First-principles data

## CrMnS4 (C2/m, No. 12)
r2SCAN+rVV10 results
site moments (Mn): 3.04 μB
site moments (Cr): 2.52 μB

## PbMnPuO5 (P-1)
r2SCAN+U results
site moments (Mn): 3.84 μB

## Pu2LiCs3S6 (C2/m, No. 12)
r2SCAN+rVV10 results
site moments (Pu): 4.03 μB

## UInLiBr6 (P-31c, No. 163)
r2SCAN+U results
site moments (U): 1.98 μB

## WV2 (P-3m1, No. 164)
r2SCAN results
site moments (V): 0.18 μB
site moments (W): -0.04 μB

## K4NaPa3S8 (R-3m)
r2SCAN+rVV10 results
site moments (Pa): 1.02 μB

## MnCuSe4 (P21/c, No. 14)
r2SCAN results
site moments (Cu): -0.14 μB
site moments (Mn): 4.20 μB

## CmHP4O12 (P-1, No. 2)
r2SCAN results
site moments (Cm): 6.46 μB

## EuCs3Sb2O6 (P-3m1, No. 164)
r2SCAN results
site moments (Eu): 6.03 μB

## Np2NaF9 (Pnma, No. 62)
r2SCAN results
site moments (Np): 2.63 μB

## NbMgLa2O6 (P21/c, No. 14)
r2SCAN results
site moments (La): 0.03 μB
site moments (Nb): 0.39 μB

## HgCa2LiF8 (P-1, No. 2)
r2SCAN results
site moments (Hg): 0.32 μB

## Ba6SrIr (C2/c)
r2SCAN results
site moments (Ir): 0.07 μB

## PtPdNi6 (P4/mmm, No. 123)
r2SCAN results
site moments (Pd): 0.28 μB
site moments (Pt): 0.38 μB

## FeCr3As4 (P2/m, No. 10)
r2SCAN results
site moments (Fe): 3.04 μB

## AlCo9V2 (P4/mmm, No. 123)
r2SCAN results
site moments (V): -1.22 μB
site moments (Al): -0.08 μB

## Al2Au8Cr (C2/m, No. 12)
r2SCAN results
site moments (Cr): 3.79 μB

## CuMn2O4 (copper manganite) (Imma, No. 74)
r2SCAN+U results
site moments (Cu): -0.33 μB

## V3ZnCs2F12 (R-3m, No. 166)
r2SCAN+U results
site moments (V): 1.78 μB

## NiCuPbF6 (P-31c, No. 163)
r2SCAN+U results
site moments (F): 0.00 μB

## Co8Y3 (Im-3m, No. 229)
r2SCAN results
site moments (Y): -0.20 μB

## MnEuTeO6 (P312, No. 149)
r2SCAN+U results
site moments (Eu): 6.23 μB
site moments (Mn): 3.18 μB

## Rb2EuC2O6 (R-3m, No. 166)
r2SCAN results
site moments (Eu): 6.74 μB

## Co5Fe (P-3m1, No. 164)
r2SCAN results
site moments (Fe): 2.97 μB

## ReAg3Br6Cl2 (C2/m, No. 12)
r2SCAN+rVV10 results
site moments (Re): 1.69 μB
site moments (Cl): -0.07 μB

## CuNi3Nb2 (P63/mmc, No. 194)
r2SCAN results
site moments (Nb): 0.56 μB
site moments (Ni): 0.42 μB
site moments (Cu): 0.05 μB

## Li4Am(BO3)2 (P42/mnm)
r2SCAN results
site moments (Am): 6.14 μB

## OsFeTlO6 (P312, No. 149)
r2SCAN+U results
site moments (Fe): 3.93 μB
site moments (Os): -0.75 μB
site moments (O): 0.03 μB

## CrNi6Sb (P4/mmm)
r2SCAN results
site moments (Cr): 2.50 μB

## MgCa2Ge2 (P4/mbm, No. 127)
r2SCAN results
site moments (Ca): 0.04 μB
site moments (Mg): 0.04 μB

## Sc5TiIn2 (Amm2)
r2SCAN results
site moments (Ti): 1.64 μB

## V3W3Al2 (R32)
r2SCAN results
site moments (V): 0.26 μB
site moments (W): -0.04 μB